At the r²SCAN+rVV10 level, orthorhombic SiS2 shows a net moment of 0.00 μB/formula unit.
At the r2SCAN meta-GGA level, Ca2NpO5 in C2/c shows a total magnetization per formula unit of 1.00 μ_B.
At the HSE06 hybrid DFT level, LaBiF6 in Pm shows a total magnetic moment per formula unit of 0.00 μB.
At the r2SCAN meta-GGA level, EuNi4Cu in #65 shows a total spin moment of 5.2 μB per formula unit.
At the r²SCAN+rVV10 level, Mn2PN3 in #144 shows a net moment of 0.00 μB/formula unit.
At the r2SCAN meta-GGA level, ecandrewsite (ZnTiO3) shows a magnetic moment per formula unit of 0.00 μB.
According to r2SCAN meta-GGA, β-CrAsO4 has a magnetic moment of 0.00 μB per formula unit.
At the r2SCAN meta-GGA level, Zn3MnS4 in #215 shows a magnetic moment per formula unit of 0.00 μB.